Simulation summary

When RbGd₂CuTe₄ (Cmcm) is calculated with r2SCAN+rVV10, the Gd spin moment magnitude (with SOC) is 6.99 Bohr magnetons. We ran r2SCAN+rVV10 on Cu₂TcI₆ (R-3) and found that its Tc spin moment magnitude (with SOC) is 2.17 Bohr magnetons. We ran r²SCAN on Sc2FeIr5B2 (P4/mbm) and found that its Fe spin moment magnitude (with SOC) is 3.38 Bohr magnetons and its spin contribution to the total magnetic moment with SOC is 4.45 μB per formula unit. We ran r2SCAN+rVV10 on TlAg2RuCl6 (R-3) and found that its Ru spin moment magnitude (with SOC) is 0.70 Bohr magnetons. When Na2PaCl6 (P42/mnm) is calculated with r2SCAN+rVV10, the Pa spin moment magnitude (with SOC) is 0.86 Bohr magnetons and the spin contribution to the total magnetic moment with SOC is 0.94 μB per formula unit. We ran r2SCAN+rVV10 on Cs₂TaBr₂Cl₄ (I4/mmm) and found that its Ta spin moment magnitude (with SOC) is 0.54 Bohr magnetons and its spin contribution to the total magnetic moment with SOC is 0.98 μB per formula unit. When FeIn₂SbO₇ (Imma) is calculated with r2SCAN+U, the Fe spin moment magnitude (with SOC) is 4.01 Bohr magnetons. When Ti5NiSb3 (P63/mcm) is calculated with r²SCAN, the Ni spin moment magnitude (with SOC) is 0.19 Bohr magnetons. When AgPuF₆ (P-31c) is calculated with r2SCAN+U, the Pu spin moment magnitude (with SOC) is 2.65 Bohr magnetons and the spin contribution to the total magnetic moment with SOC is 2.85 μB per formula unit. When NaAgMnTe₃ (P2₁/m) is calculated with r2SCAN+rVV10, the Mn spin moment magnitude (with SOC) is 3.88 Bohr magnetons and the spin contribution to the total magnetic moment with SOC is 3.31 μB per formula unit. We ran r²SCAN on Mg2Ta2FeCoIr2 (P-4m2) and found that its Fe spin moment magnitude (with SOC) is 1.73 Bohr magnetons, its Co spin moment magnitude (with SOC) is 1.48 Bohr magnetons, its Ir spin moment magnitude (with SOC) is 0.12 Bohr magnetons and its spin contribution to the total magnetic moment with SOC is 0.13 μB per formula unit. When CsNa₂WBr₈ (P-1) is calculated with r2SCAN+U+rVV10, the W spin moment magnitude (with SOC) is 0.76 Bohr magnetons and the spin contribution to the total magnetic moment with SOC is 0.97 μB per formula unit.